BiScSe3 (space group R3m), electrons by HSE06 + SOC => peak τ-scaled power factor σS²/τ at 300 K under the constraint abs(S) ≥ 100 μV K⁻¹ 2.2 ×10¹⁰ W/(m K² s)
BaSr3Pt (space group Pmn21) by r2SCAN+rVV10 => density of states at the Fermi energy including spin-orbit interaction 0.59 per eV per atom
CaSn2S3 (space group I4/mmm) by HSE06 + SOC => relaxation-time-normalized electrical conductivity of the undoped crystal parallel to the a axis at 300 K 0.00081 ×10¹⁸ per Ω m s, relaxation-time-normalized electrical conductivity of the undoped crystal parallel to the a axis at 600 K 0.18 ×10¹⁸ per Ω m s, relaxation-time-normalized electrical conductivity of the undoped crystal parallel to the a axis at 900 K 1.4 ×10¹⁸ per Ω m s, c-axis electrical conductivity per relaxation time σ/τ of the undoped material at 300 K 6.1e-05 ×10¹⁸ per Ω m s, c-axis electrical conductivity per relaxation time σ/τ of the undoped material at 600 K 0.012 ×10¹⁸ per Ω m s, c-axis electrical conductivity per relaxation time σ/τ of the undoped material at 900 K 0.079 ×10¹⁸ per Ω m s
amorphous MgAl2O4, F on O's site, mean over sites by HSE06 (remark: this method failed its lab check; a learned potential made the glass; only 3 of 6 sites gave a value) => effective correlation energy U for charge state 0 -0.75 eV
Mn₃O₁₆Te₂Ti₃ (space group #8) by r2SCAN+U => net spin moment μS from a spin-orbit calculation 5.00 μB per formula unit
Y4AuZn (space group P4/mmm), +1.2% biaxial strain in the (001) plane by AM05 => density of states within about 0.2 eV of the Fermi energy 1.416 states/eV per atom
amorphous 59ZrO₂·41HfO₂ by r2SCAN+rVV10 (remark: a learned potential made the glass) => high-frequency dielectric constant 4.65, static relative permittivity 22.8
CuGaLaZn₂ (space group #44) by r2SCAN => plasma energy 4.85 eV, √⟨v_F²⟩ 5.29 ×10⁵ m/s, electrical resistivity times electron MFP 12.0 ×10⁻¹⁶ Ω m², lowest plasma frequency ωp 3.92 eV, maximum Drude plasma frequency 5.28 eV, resistivity scaling figure of merit ρλ for the best axis 10.1 ×10⁻¹⁶ Ω m²
BeSeO₃·H₂O (space group #19), Beᵢ center by r2SCAN with HSE06 band edges => number of unpaired electrons in the +2 charge state 0.00, number of unpaired electrons in the +1 charge state 1, number of unpaired electrons in the 0 charge state 0.00, number of unpaired electrons in the -1 charge state 1, number of unpaired electrons in the -2 charge state 0.00
Bi₂NaO₆Ta (space group #205), (201) surface by r2SCAN => surface energy 0.8 J m-2
Al2LiAgO4 (space group P-6m2) by PBEsol => conduction-band effective mass 0.53 m_e
In₂Mg₂Sr (space group #139) by r2SCAN => compression modulus 39 GPa